DFT results

HSE06+D3 predicts that Ba1 Sb2 Si1 (space group I-42d) has a volume of the unit cell (16 atoms) of 497.0 Å³.

DFT-r2SCAN predicts that RbY2TlTe4 (space group P-6m2) has a volume of the unit cell of 290.7 Å³ and a number of atoms in the cell of 8.

DFT-PBEsol predicts that ordered Cd0.5Zn0.5Se (space group P3m1) has a volume of the unit cell (4 atoms) of 100.9 Å³ and a volume per atom of 25.23 Å³.

DFT-PBEsol predicts that HgIrF6 (space group R-3) has a volume of the unit cell (hexagonal axes, 24 atoms) of 346.2 Å³.

DFT-HSE06 gives Bi1 O3 Rh1 (space group R3c) a volume of the unit cell (hexagonal axes) of 369.0 Å³ and a number of formula units Z of 6.

DFT-PBEsol gives ScIrBi (space group F-43m) a volume of the unit cell of 262.6 Å³ and a number of formula units Z of 4.

DFT-r2SCAN gives 2H-YCuO2 (space group P63/mmc) a volume of the unit cell of 122.5 Å³, a number of atoms in the cell of 8 and a volume per atom of 15.31 Å³.

r2SCAN+U predicts that Ca1 Nb1 O6 W1 (space group Pc) has a volume of the unit cell (18 atoms) of 226.8 Å³.

DFT-HSE06 gives Co1 F6 Mn1 (space group R-3) (remark: not the ground state) a volume of the unit cell (hexagonal axes) of 303.9 Å³, a number of formula units Z of 3 and a volume per atom of 12.66 Å³.

DFT-r2SCAN predicts that Na1 O9 Rb2 Ta3 (space group P-3m1) has a volume of the unit cell (Z = 1) of 192.6 Å³.

rev-vdW-DF2 gives Cl1 Fe1 O1 (space group Pmmn) a volume of the unit cell (Z = 2) of 96.60 Å³ and a volume per atom of 16.10 Å³.

DFT-PBEsol gives TaNb4N5 (space group I4/m) a volume of the unit cell (20 atoms) of 211.0 Å³.